Task: estimate the r²SCAN result for BiGeSbO6 (P-31c, no. 163).
Answer: nearest-neighbour Ge–O distance 1.90 Å, nearest-neighbour Sb–O distance 1.98 Å and nearest-neighbour Bi–O distance 2.39 Å

Task: estimate the r2SCAN+rVV10 result for NH4OCN (P4/nmm).
Answer: nearest-neighbour H–N distance 1.03 Å, nearest-neighbour C–N distance 1.20 Å and nearest-neighbour C–O distance 1.20 Å

Q: What does r2SCAN+rVV10 give for C8H14N2O9 (P21)?
A: The nearest-neighbour H–O distance is 0.98 Å, the nearest-neighbour H–N distance is 1.02 Å, the nearest-neighbour C–H distance is 1.09 Å and the nearest-neighbour C–O distance is 1.22 Å.

Task: estimate the r²SCAN result for TbCr2Si2 (I4/mmm, no. 139).
Answer: d_NN(Si–Si) 2.39 Å, nearest-neighbour Cr–Si distance 2.48 Å and nearest-neighbour Tb–Si distance 3.06 Å

Q: What does r²SCAN give for SrNbO3 (Pnma)?
A: The nearest-neighbour Nb–O distance is 2.03 Å and the nearest-neighbour Sr–O distance is 2.65 Å.

Task: estimate the r²SCAN result for SrBiO2(NO3) (Cm, no. 8).
Answer: nearest-neighbour N–O distance 1.25 Å, nearest-neighbour Bi–O distance 2.18 Å and nearest-neighbour Sr–O distance 2.48 Å

Q: What does r2SCAN+rVV10 give for KUI6 (C2/m)?
A: The nearest-neighbour U–I distance is 2.91 Å and the nearest-neighbour K–I distance is 3.45 Å.

Task: estimate the r²SCAN result for Gd6CrSi2S14 (P1, no. 1).
Answer: nearest-neighbour Si–S distance 2.09 Å, nearest-neighbour Cr–S distance 2.47 Å and nearest-neighbour Gd–S distance 2.73 Å

Task: estimate the r²SCAN result for BaAg2GeS4 (I222, no. 23).
Answer: nearest-neighbour Ge–S distance 2.22 Å, nearest-neighbour Ag–S distance 2.48 Å and nearest-neighbour Ba–S distance 3.30 Å

Task: estimate the r2SCAN+rVV10 result for Ca3Pd2Bi3 (Cmcm, no. 63).
Answer: nearest-neighbour Pd–Bi distance 2.73 Å and nearest-neighbour Ca–Pd distance 3.24 Å

Q: What does r²SCAN give for Y5Rh4Zn (P4/mmm, no. 123)?
A: The nearest-neighbour Y–Rh distance is 2.95 Å and the nearest-neighbour Y–Zn distance is 3.06 Å.

Q: What does r2SCAN+rVV10 give for Ti2TeS3 (Pm)?
A: The nearest-neighbour Ti–S distance is 2.39 Å and the nearest-neighbour Ti–Te distance is 2.79 Å.

Q: What does r²SCAN give for Ni6GaAl2 (P-3m1, no. 164)?
A: The nearest-neighbour Ni–Al distance is 2.35 Å and the nearest-neighbour Ni–Ga distance is 2.43 Å.

Task: estimate the r2SCAN+U+rVV10 result for MnPoI6 (P-31m).
Answer: nearest-neighbour Mn–I distance 2.94 Å and nearest-neighbour Po–I distance 3.01 Å

Task: estimate the r²SCAN result for Sr6Y2Al4O15 (C2).
Answer: nearest-neighbour Al–O distance 1.73 Å, nearest-neighbour Y–O distance 2.21 Å and nearest-neighbour Sr–O distance 2.36 Å

Q: What does r2SCAN+rVV10 give for C20H22CuN4O8 (P-1, no. 2)?
A: The nearest-neighbour N–Cu distance is 1.95 Å.

Task: estimate the r²SCAN result for La3NiSn7 (Amm2).
Answer: nearest-neighbour Ni–Sn distance 2.52 Å, d_NN(Sn–Sn) 2.94 Å and nearest-neighbour La–Sn distance 3.26 Å

Q: What does r2SCAN+U give for SrMnF4 (I4/mcm, no. 140)?
A: The nearest-neighbour Mn–F distance is 2.07 Å and the nearest-neighbour Sr–F distance is 2.47 Å.

Q: What does r2SCAN+rVV10 give for celecoxib form III (C17H14F3N3O2S)?
A: The nearest-neighbour H–N distance is 1.02 Å, the nearest-neighbour C–H distance is 1.08 Å, the nearest-neighbour C–N distance is 1.33 Å, the nearest-neighbour C–F distance is 1.35 Å, the d_NN(N–N) is 1.35 Å and the d_NN(C–C) is 1.38 Å.

Task: estimate the r2SCAN+rVV10 result for Ba3SrPt (C2/m, no. 12).
Answer: nearest-neighbour Sr–Pt distance 3.02 Å and nearest-neighbour Ba–Pt distance 3.06 Å

Task: estimate the r2SCAN+U+rVV10 result for SrMnBr4 (Cccm).
Answer: nearest-neighbour Mn–Br distance 2.70 Å and nearest-neighbour Sr–Br distance 3.00 Å

Q: What does r²SCAN give for Na4Ag2BiAs (Amm2, no. 38)?
A: The nearest-neighbour Ag–As distance is 2.55 Å, the nearest-neighbour Ag–Bi distance is 2.78 Å, the nearest-neighbour Na–As distance is 3.11 Å and the d_NN(Na–Na) is 3.13 Å.

Q: What does r2SCAN+rVV10 give for monoclinic As2Se3 (P21/c, no. 14)?
A: The nearest-neighbour As–Se distance is 2.39 Å.

Q: What does r²SCAN give for NaLaSiO4 (Pnma, no. 62)?
A: The nearest-neighbour Si–O distance is 1.62 Å, the nearest-neighbour Na–O distance is 2.37 Å and the nearest-neighbour La–O distance is 2.43 Å.

Q: What does r2SCAN+rVV10 give for LaInBi3 (P21/m, no. 11)?
A: The nearest-neighbour In–Bi distance is 3.08 Å, the d_NN(Bi–Bi) is 3.15 Å and the nearest-neighbour La–Bi distance is 3.38 Å.

Task: estimate the r2SCAN+rVV10 result for KTl2CaCl5 (Cmc21, no. 36).
Answer: nearest-neighbour Ca–Cl distance 2.71 Å, nearest-neighbour K–Cl distance 2.93 Å and nearest-neighbour Tl–Cl distance 3.08 Å

Q: What does r²SCAN give for V3Mn2Co (P4/mmm, no. 123)?
A: The nearest-neighbour V–Co distance is 2.51 Å and the nearest-neighbour V–Mn distance is 2.55 Å.

Q: What does r²SCAN give for TaNb4V (P-3m1)?
A: The d_NN(Nb–Nb) is 2.80 Å and the nearest-neighbour Ta–V distance is 2.84 Å.

Task: estimate the r²SCAN result for Ag2PdGaF6 (P-1, no. 2).
Answer: nearest-neighbour Ga–F distance 1.86 Å, nearest-neighbour Pd–F distance 2.14 Å and nearest-neighbour Ag–F distance 2.37 Å

Task: estimate the r²SCAN result for LiSm2MnS5 (Cmc21, no. 36).
Answer: nearest-neighbour Li–S distance 2.31 Å, nearest-neighbour Mn–S distance 2.34 Å and nearest-neighbour Sm–S distance 2.82 Å

Q: What does r²SCAN give for ordered Sr0.5Ca0.5YS2 (P2/m, no. 10)?
A: The nearest-neighbour Y–S distance is 2.76 Å, the nearest-neighbour Ca–S distance is 2.86 Å and the nearest-neighbour Sr–S distance is 2.91 Å.

Q: What does r2SCAN+rVV10 give for Ca2Sn2As3 (C2/m, no. 12)?
A: The nearest-neighbour Sn–As distance is 2.65 Å and the nearest-neighbour Ca–As distance is 2.97 Å.